DFT results

antifluorite K2O | harmonic phonons in HSE06 (as a correction to r²SCAN's) | vibrational contribution to the entropy at T = 298 K at the HSE06 level 103.5 J/(mol K) | HSE06 harmonic constant-volume heat capacity CV at 298 K 70.5 J/(mol K) | upper-to-lower edge frequency ratio of the lowest phonon band gap (HSE06, 1 if no gap) 1 | ω_max(Γ) (HSE06, no LO-TO splitting) 205 1/cm | wavenumber of the largest imaginary mode at the HSE06 level (written as negative, 0 if absent) 0 1/cm | HSE06 frequency of the softest zone-centre optic mode (negative when imaginary) 156 1/cm [experiment: standard entropy 98.3 J/(mol K) (cubic C1 type, 298 K), heat capacity 74.4 J/(mol K) (298 K)]
CaCoGa4 (Pmma) | r²SCAN | hull distance 22 meV atom⁻¹ | E_coh per atom 3.41 eV/atom | density of states at the Fermi energy 0.26 per eV per atom | band-structure Sommerfeld coefficient γ_band 3.72 mJ/(mol K²) | volumetric mass density 6.16 g/cc
chalcopyrite As2SiZn (I-42d) | r²SCAN | isochoric heat capacity CV at T = 50 K 23.6 J/(mol K) | isochoric heat capacity CV at T = 100 K 52.0 J/(mol K) | isochoric heat capacity CV at T = 200 K 80.0 J/(mol K) | isochoric heat capacity CV at T = 298 K 89.6 J/(mol K) | isochoric heat capacity CV at T = 600 K 97.2 J/(mol K) | isochoric heat capacity CV at T = 1000 K 98.8 J/(mol K)
ZrSnTe (P4/nmm) | ab initio molecular dynamics (r²SCAN, at a learned potential's melting point) | latent heat of melting from ab initio MD 98.4 kJ/mol | volume change on melting 18.6 % | V_solid at the calculated melting point Tm (ab initio MD) 26.05 Å3/atom | DFT-MD liquid density ρL at the computed Tm 6.05 g/cc | mean atomic D_liq at the calculated Tm (ab initio MD) 1.0 10⁻⁵ cm²/s | electronic DOS at EF of the melt from ab initio molecular dynamics at the calculated melting temperature 0.64 per eV and atom